DFT results

Al₂MnSi (space group P6₃/mmc) by GGA-PBEsol => minimum optical phonon frequency ω_min at the Γ point (imaginary modes negative) 155.1 cm⁻¹
AlZn₂Nb (space group P4/mmm) by GGA-PBEsol => minimum optical phonon frequency ω_min at the Γ point (imaginary modes negative) 157.3 cm⁻¹, ab-plane electron-phonon resistivity at 300 K 6.988 μΩ-cm, c-axis electron-phonon resistivity at 300 K 7.430 μΩ-cm, total EPC strength λ 0.135, electronic MFP λe (T = 300 K) 24.93 nm